Calculations on Nd3Rh2Ge2 in Pbcm with r2SCAN meta-GGA yield a ΔEf of -0.93 eV/atom.